Simulation summary

According to SCAN, GaMg$_{7}$ (No. 187) has a cell volume V of 170.7 Å³, a number of atoms in the cell of 8 and a volume per atom of 21.33 Å³.
At the DFT-PBEsol level, Ba2SrCaSeS3 (Pm) shows a cell volume V (8 atoms) of 230.0 Å³.
According to HSE06+D3, PtS$_{4}$Sn (No. 10) has a cell volume V of 126.3 Å³ and a number of atoms in the cell of 6.
At the rigid-ion Morse (force field) level, O$_{6}$Si$_{2}$Sn (No. 5) (remark: doubtful: it relaxed to a cell whose proportions differ from the given one's by over 8%) shows a cell volume V (18 atoms) of 266.7 Å³.
According to DFT-r2SCAN, Rb2Hf5TaN9 (Cm) has a cell volume V of 514.4 Å³ and a number of formula units Z of 2.
According to AM05, AcCsSSe (No. 160) has a cell volume V (hexagonal axes) of 436.4 Å³, a number of formula units Z of 3 and a volume per atom of 36.37 Å³.
According to r²SCAN+rVV10, C$_{4}$N$_{4}$RuSr$_{3}$ (No. 1) has a cell volume V (Z = 1) of 208.7 Å³.
At the DFT (LDA) level, Heusler YAu2In (Fm-3m) shows a cell volume V (16 atoms) of 315.9 Å³.
According to DFT-PBEsol, C$_{4}$SiTa$_{2}$Ti (No. 156) has a cell volume V of 101.5 Å³ and a number of formula units Z of 1.
At the DFT-HSE06 level, C$_{4}$Hf$_{3}$Ti$_{3}$ (No. 156) shows a cell volume V (10 atoms) of 138.3 Å³.
According to DFT-PBEsol, SrLaGaO4 (I4mm) has a cell volume V of 184.1 Å³ and a number of formula units Z of 2.
According to SevenNet-l3i5+D3(BJ) (machine-learned potential), Br$_{3}$Li$_{6}$N (No. 225) has a cell volume V of 675.9 Å³ and a number of atoms in the cell of 40.
At the DFT-HSE06 level, stannite Cu$_{2}$HgSiTe$_{4}$ (No. 121) shows a cell volume V of 451.0 Å³ and a number of formula units Z of 2.
At the DFT-HSE06 level, CsMnTe2 (I-4m2) shows a cell volume V (8 atoms) of 312.5 Å³.
According to DFT-r2SCAN, LiAgF4 (C2/m) has a cell volume V of 146.9 Å³, a number of atoms in the cell of 12 and a volume per atom of 12.24 Å³.
According to SevenNet-l3i5 (machine-learned potential), Al$_{3}$O$_{6}$Sc (No. 187) has a cell volume V of 104.1 Å³ and a number of formula units Z of 1.